Task: estimate the r²SCAN result for Ni3ZrSi2 [P6/mmm].
Answer: mean imaginary part of the interband dielectric function from 800 to 2500 nm 27

Q: What does r²SCAN+rVV10 give for BiSnLa4Te2 [P2/m]?
A: The mean imaginary part of the interband dielectric function from 800 to 2500 nm is 4.6.

Task: estimate the r²SCAN result for ZnHf4C2As [P-6m2].
Answer: mean imaginary part of the interband dielectric function from 800 to 2500 nm 27

Q: What does r²SCAN give for BaZnSn2 [Cmcm]?
A: The mean imaginary part of the interband dielectric function from 800 to 2500 nm is 24.